HSE06+D3 gives 1T-HfSe$_{2}$ a cell volume V (3 atoms) of 76.53 Å³.